LiV2O5 (Pnma) was studied in r²SCAN+U, where its modulus of elasticity in shear equals 36 GPa and its Young's modulus E equals 93 GPa.
Within r²SCAN+U, beta-magnesium molybdate is found to have a modulus of elasticity in shear of 34 GPa and a Young's modulus E of 91 GPa.
Within r²SCAN, ScTiPd₂ (#225) is found to have a modulus of elasticity in shear of 27 GPa and a Young's modulus E of 75 GPa.
Cs₃Hg₂CdF₉ (#164) was studied in r²SCAN, where its modulus of elasticity in shear equals 21.2 GPa, its Young's modulus E equals 57.2 GPa, its Poisson's ratio equals 0.35, its ρ_calc equals 6.37 g/cc, its bulk modulus −V(∂P/∂V) equals 61.9 GPa and its elastic anisotropy index Aᵁ equals 0.38.
MnFeCo₆ (#38) was studied in r²SCAN, where its modulus of elasticity in shear equals 107 GPa and its Young's modulus E equals 270 GPa.
Ba₂In₂Bi₅ (#123) was studied in r²SCAN+rVV10, where its modulus of elasticity in shear equals 9.2 GPa, its Young's modulus E equals 25.7 GPa, its Poisson's ratio equals 0.40, its ρ_calc equals 8.51 g/cc, its bulk modulus −V(∂P/∂V) equals 42.2 GPa and its elastic anisotropy index Aᵁ equals 3.7.
La₄CoCl₅ (#12) was studied in r²SCAN+rVV10, where its modulus of elasticity in shear equals 17.5 GPa, its Young's modulus E equals 44.4 GPa, its Poisson's ratio equals 0.27, its ρ_calc equals 5.11 g/cc, its bulk modulus −V(∂P/∂V) equals 25.4 GPa and its elastic anisotropy index Aᵁ equals 2.5.
NiGa2S4 (C2) was studied in r²SCAN, where its modulus of elasticity in shear equals 27.9 GPa, its Young's modulus E equals 70.9 GPa, its Poisson's ratio equals 0.27, its ρ_calc equals 3.78 g/cc, its bulk modulus −V(∂P/∂V) equals 51.3 GPa and its elastic anisotropy index Aᵁ equals 1.2.
CaMnIn₄Se₈ (#160) was studied in r²SCAN+rVV10, where its modulus of elasticity in shear equals 10.9 GPa, its Young's modulus E equals 30.8 GPa, its Poisson's ratio equals 0.41, its ρ_calc equals 5.25 g/cc, its bulk modulus −V(∂P/∂V) equals 56.9 GPa and its elastic anisotropy index Aᵁ equals 4.4.
La₂Rh₃PdP₄ (#115) was studied in r²SCAN, where its modulus of elasticity in shear equals 62.2 GPa, its Young's modulus E equals 164 GPa, its Poisson's ratio equals 0.32, its ρ_calc equals 7.87 g/cc, its bulk modulus −V(∂P/∂V) equals 153 GPa and its elastic anisotropy index Aᵁ equals 0.56.
Ba2AgZn4Ga3 (P-4m2) was studied in r²SCAN, where its modulus of elasticity in shear equals 26.7 GPa, its Young's modulus E equals 68.5 GPa, its Poisson's ratio equals 0.28, its ρ_calc equals 6.38 g/cc, its bulk modulus −V(∂P/∂V) equals 52.6 GPa and its elastic anisotropy index Aᵁ equals 0.65.
Rh₄IrPt₇ (#164) was studied in r²SCAN, where its modulus of elasticity in shear equals 99.4 GPa, its Young's modulus E equals 267 GPa, its Poisson's ratio equals 0.34, its ρ_calc equals 18.6 g/cc, its bulk modulus −V(∂P/∂V) equals 284 GPa and its elastic anisotropy index Aᵁ equals 0.25.
CaAg₈Zn₄ (#139) was studied in r²SCAN, where its modulus of elasticity in shear equals 26.9 GPa, its Young's modulus E equals 73.4 GPa, its Poisson's ratio equals 0.37, its ρ_calc equals 8.55 g/cc, its bulk modulus −V(∂P/∂V) equals 90.9 GPa and its elastic anisotropy index Aᵁ equals 0.51.
LiMnF4·H2O (Pnma) was studied in r²SCAN+U, where its modulus of elasticity in shear equals 30.7 GPa, its Young's modulus E equals 76.0 GPa, its Poisson's ratio equals 0.24, its ρ_calc equals 2.93 g/cc, its bulk modulus −V(∂P/∂V) equals 46.7 GPa and its elastic anisotropy index Aᵁ equals 0.69.
Within r²SCAN, Ca₂Bi₂O₇ (#227) is found to have a modulus of elasticity in shear of 72 GPa and a Young's modulus E of 179 GPa.
Within r²SCAN, FeCoNiIr (Pmmm) is found to have a modulus of elasticity in shear of 91.9 GPa, a Young's modulus E of 242 GPa, a Poisson's ratio of 0.32, a ρ_calc of 12.6 g/cc, a bulk modulus −V(∂P/∂V) of 218 GPa and an elastic anisotropy index Aᵁ of 2.0.
Sr₂Al₂GeO₇ (#4) was studied in r²SCAN, where its modulus of elasticity in shear equals 51.8 GPa, its Young's modulus E equals 132 GPa, its Poisson's ratio equals 0.28, its ρ_calc equals 4.10 g/cc, its bulk modulus −V(∂P/∂V) equals 99.0 GPa and its elastic anisotropy index Aᵁ equals 0.19.
Within r²SCAN, Sc₂N (#166) is found to have a modulus of elasticity in shear of 56 GPa and a Young's modulus E of 143 GPa.
Within r²SCAN, Co₅Si (#164) is found to have a modulus of elasticity in shear of 99 GPa and a Young's modulus E of 257 GPa.
Within r²SCAN+U, Co₃Fe₇SbO₁₆ (#186) is found to have a modulus of elasticity in shear of 74 GPa and a Young's modulus E of 194 GPa.
Within r²SCAN, rubidium hexafluorohafnate (Rb₂HfF₆) (#164) is found to have a modulus of elasticity in shear of 14.9 GPa, a Young's modulus E of 38.0 GPa, a Poisson's ratio of 0.28, a ρ_calc of 4.99 g/cc, a bulk modulus −V(∂P/∂V) of 28.0 GPa and an elastic anisotropy index Aᵁ of 0.14.
Sc₆CO₆ (#166) was studied in r²SCAN, where its modulus of elasticity in shear equals 87 GPa and its Young's modulus E equals 222 GPa.
Within r²SCAN, NbRhIrZn (#119) is found to have a modulus of elasticity in shear of 92.3 GPa, a Young's modulus E of 246 GPa, a Poisson's ratio of 0.33, a ρ_calc of 12.8 g/cc, a bulk modulus −V(∂P/∂V) of 243 GPa and an elastic anisotropy index Aᵁ of 1.0.
Sr₂CeThP₄ (#10) was studied in r²SCAN+rVV10, where its modulus of elasticity in shear equals 43.5 GPa, its Young's modulus E equals 108 GPa, its Poisson's ratio equals 0.24, its ρ_calc equals 5.16 g/cc, its bulk modulus −V(∂P/∂V) equals 69.9 GPa and its elastic anisotropy index Aᵁ equals 0.54.
Within r²SCAN+rVV10, tristrontium aluminate (Sr₃Al₂O₆) (#167) is found to have a modulus of elasticity in shear of 48 GPa and a Young's modulus E of 125 GPa.
Within r²SCAN, SrYIn (#62) is found to have a modulus of elasticity in shear of 20 GPa and a Young's modulus E of 50 GPa.
Within r²SCAN, NaPd₃Ge₂ (#74) is found to have a modulus of elasticity in shear of 40.2 GPa, a Young's modulus E of 107 GPa, a Poisson's ratio of 0.33, a ρ_calc of 7.65 g/cc, a bulk modulus −V(∂P/∂V) of 97.6 GPa and an elastic anisotropy index Aᵁ of 0.61.
Mg₃Cu (#62) was studied in r²SCAN, where its modulus of elasticity in shear equals 25.0 GPa, its Young's modulus E equals 64.7 GPa, its Poisson's ratio equals 0.29, its ρ_calc equals 2.92 g/cc, its bulk modulus −V(∂P/∂V) equals 52.4 GPa and its elastic anisotropy index Aᵁ equals 0.84.
Within r²SCAN+rVV10, Zr₃Te₄ (#12) is found to have a modulus of elasticity in shear of 37.2 GPa, a Young's modulus E of 93.7 GPa, a Poisson's ratio of 0.26, a ρ_calc of 6.83 g/cc, a bulk modulus −V(∂P/∂V) of 64.8 GPa and an elastic anisotropy index Aᵁ of 0.72.
Within r²SCAN, Sr₃Rh₄Zn₄ (#217) is found to have a modulus of elasticity in shear of 36.9 GPa, a Young's modulus E of 96.2 GPa, a Poisson's ratio of 0.30, a ρ_calc of 6.71 g/cc, a bulk modulus −V(∂P/∂V) of 81.5 GPa and an elastic anisotropy index Aᵁ of 0.03.
Within r²SCAN+U+rVV10, MnInF₃ (#2) is found to have a modulus of elasticity in shear of 11.3 GPa, a Young's modulus E of 30.9 GPa, a Poisson's ratio of 0.36, a ρ_calc of 4.69 g/cc, a bulk modulus −V(∂P/∂V) of 30.4 GPa and an elastic anisotropy index Aᵁ of 2.3.
Within r²SCAN+rVV10, CuMn₂Te₄ (#227) is found to have a modulus of elasticity in shear of 18.8 GPa, a Young's modulus E of 50.8 GPa, a Poisson's ratio of 0.35, a ρ_calc of 6.40 g/cc, a bulk modulus −V(∂P/∂V) of 57.9 GPa and an elastic anisotropy index Aᵁ of 0.12.